compound; space group; theory; result
MnPtNi6; P4/mmm; PBEsol; "unit-cell volume (Z = 1) 90.19 Å³; volume per atom 11.27 Å³"
CdHgZnS3; P3m1; PBEsol; "volume of the conventional unit cell (Z = 1) 138.3 Å³; volume per atom 23.04 Å³"
K3Na3Sb2AsH3; R3; PBEsol; unit cell volume (hexagonal axes, 36 atoms) 960.1 Å³
Sc5TiP6; C2/m; r2SCAN; "conventional cell volume 435.1 Å³; number of atoms in the cell 24; volume per atom 18.13 Å³"
Ba3In2As2P2; Cm; PBEsol; "volume of the unit cell 529.8 Å³; number of atoms in the cell 18"
DyIn3O6; Ia-3; r2SCAN; volume of the unit cell (80 atoms) 1088 Å³
Zn2SnSiBiAs3; P1; PBEsol; "cell volume 200.6 Å³; number of atoms in the cell 8"
Na2GaPaS5; Cmc21; r2SCAN+rVV10; "unit cell volume 851.0 Å³; number of formula units Z 4"